Simulation summary

1. BiPtCa (space group P6<sub>3</sub>mc, no. 186): r2SCAN meta-GGA modulus of the bismuth nuclear quadrupole coupling e²Qq/h 275 MHz, highest Bi NQR frequency 45.9 MHz
2. Al<sub>6</sub>Ti<sub>2</sub>Si (space group C2/m, no. 12): r2SCAN meta-GGA shear modulus 68.9 GPa, elastic modulus 171 GPa, Poisson's ratio σ 0.24, calculated density 3.39 g cm⁻³, bulk modulus 109 GPa, universal anisotropy 0.58
3. ReNa<sub>5</sub>O<sub>6</sub> (space group C2/m, no. 12), n-type carriers: r²SCAN with spin–orbit coupling Seebeck coefficient at 900 K and a carrier concentration of 1e+18 cm⁻³ -794 uV/K, Seebeck coefficient at 900 K and a carrier concentration of 1e+19 cm⁻³ -595 uV/K, Seebeck coefficient at 900 K and a carrier concentration of 1e+20 cm⁻³ -397 uV/K, Seebeck coefficient at 900 K and a carrier concentration of 1e+21 cm⁻³ -199 uV/K
4. Mg<sub>2</sub>K<sub>2</sub>AsP (space group P4mm, no. 99), substitutional Ba impurity at the K site (BaK), on the 1b lattice site at 0.5, 0.5, 0.28: HSE06 hybrid DFT transition level ε(+/0) measured from the VBM 2.24 eV, transition level ε(+/0) measured down from the CBM 0.03 eV
5. CdMn<sub>8</sub>Ta<sub>3</sub> (space group P3m1, no. 156): GAM net magnetic moment μ 0.61 μB/atom
6. CaSr<sub>5</sub>Ba<sub>6</sub> (space group Immm, no. 71): r2SCAN meta-GGA V/N 60.6 Å³/atom
7. BaZn3(BO3)2F2 (space group P-3): r2SCAN meta-GGA distance to the convex hull 12 meV atom⁻¹, cohesive energy (E<sub>coh</sub>) 5.23 eV/atom, calculated density 5.10 g cm⁻³
8. MgNi9Ge2AsO16 (space group R-3m): r²SCAN+U V/N 10.0 Å³/atom
9. InAsS<sub>4</sub> (space group I-4, no. 82): r²SCAN+rVV10 and r²SCAN (remark: signs depend on the cell's orientation) piezoelectric constant d14 0.0 pC/N, piezoelectric constant d15 -1.5 pC/N, piezoelectric constant d31 -6.1 pC/N, piezoelectric constant d36 -19.4 pC/N
10. MgGe<sub>2</sub>VO<sub>6</sub> (space group R-3, no. 148): r²SCAN+U compression modulus 195 GPa
11. Sn<sub>2</sub>PbTe<sub>3</sub> (space group Cmc2<sub>1</sub>, no. 36): HSE06 hybrid DFT computed minimum direct band gap 0.92 eV
12. Na2MgSi5O12 (space group P2/c), Na on Mg's site: r²SCAN with HSE06 band edges (remark: further charges may be stable) zero-phonon line for electron capture in charge state 0 5.65 eV, Franck–Condon shift for electron capture at charge 0 0.90 eV, average phonon energy for electron capture in charge state 0 83 meV, lower bound on the HR factor for electron capture at charge 0 10.8, classical energy barrier to non-radiative electron capture by the defect in charge state 0 6.32 eV, emission peak energy for radiative electron capture in charge state 0 4.76 eV
13. BeHg<sub>3</sub>Se<sub>4</sub> (space group I-42m, no. 121), Cu interstitial defect (Cu<sub>i</sub>): r²SCAN+rVV10 (remark: may include the filling of a band) binding energy of an extra copper atom to the host lattice -1.27 eV
14. MnLiPO<sub>4</sub> (space group Pnma, no. 62): r²SCAN+U vibrational Helmholtz free energy at 50 K 83 meV atom⁻¹, vibrational Helmholtz free energy at 100 K 82 meV atom⁻¹, vibrational Helmholtz free energy at 200 K 74 meV atom⁻¹, vibrational Helmholtz free energy at 298 K 60 meV atom⁻¹, vibrational Helmholtz free energy at 600 K -17 meV atom⁻¹, vibrational Helmholtz free energy at 1000 K -172 meV atom⁻¹
15. Pr<sub>4</sub>Si<sub>2</sub>O<sub>7</sub>Se<sub>3</sub> (space group I4<sub>1</sub>/amd, no. 141): HSE06 hybrid DFT (remark: 4f levels left out) computed band gap 3.26 eV
16. Fm-3m CoSi2(111) on P21/c HfO2(10-1): r²SCAN+rVV10 with HSE06 band edges (remark: this method failed a lab check: a barrier's change between two metals on one substrate) n-type SBH 1.68 eV, p-type SBH 3.98 eV
17. GaLaTe<sub>2</sub> (space group P2<sub>1</sub>/m, no. 11), substitutional Se impurity at the Te site (SeTe), Wyck. 2e, frac. coords 0.7 0.25 0.42, defect's lowest-energy growth limit: r²SCAN+rVV10 with HSE06 band edges formation energy (charge 0, Fermi level at VBM) 0.31 eV
18. Re<sub>4</sub>MoN<sub>3</sub> (0001) surface (space group P6<sub>3</sub>/mmc, no. 194): r2SCAN meta-GGA surface formation energy 1.34 J/m^2
19. La0.5Bi0.5ScO3/PbTiO3 on GdScO3(001): a dielectric-dependent hybrid with spin–orbit coupling (remark: this method failed a lab check: barrier for electrons) CBM of PbTiO<sub>3</sub> relative to La<sub>0.5</sub>Bi<sub>0.5</sub>ScO<sub>3</sub> -1.16 eV
20. Ni<sub>2</sub>YbSi<sub>2</sub> (space group I4/mmm, no. 139), (100) biaxial strain, ε = -1.5%: r2SCAN meta-GGA unit-cell edge length c 9.413 Å, calculated density 7.998 g cm⁻³, mean nearest-neighbor separation 2.408 Å, shortest Yb–neighbor distance in the first coordination shell 3.015 Å, distance from ytterbium to the furthest atom in its first coordination sphere 3.090 Å, ε<sub>⊥</sub> (normal to the (100) plane) 1.171 %
21. AgYSi (space group P-62m, no. 189): r2SCAN meta-GGA (remark: metallic, and in good metals electrons carry most of the heat) K/G 1.58, longitudinal sound velocity v<sub>L</sub> 5.29 km s⁻¹, shear wave velocity 3.10 km s⁻¹, average speed of sound 3.43 km s⁻¹, T<sub>D</sub> 377 K, κ<sub>L</sub>,min 0.87 W/m-K
22. GaPdSc (space group Pnma, no. 62): r²SCAN with the coupling to phonons r2SCAN electronic specific heat coefficient γ, including any spin-orbit correction 5.24 mJ/(mol K²)
23. CdZnS2 (space group P-4m2), Al on Zn's site: HSE06 hybrid DFT (remark: further charges may be stable) transition level ε(+/0) measured from the VBM 2.51 eV, transition level ε(+/0) measured down from the CBM 0.03 eV
24. UThRb<sub>2</sub>N<sub>4</sub> (space group P2/m, no. 10): r²SCAN with spin–orbit coupling bandgap (r2SCAN, SOC included) 1.00 eV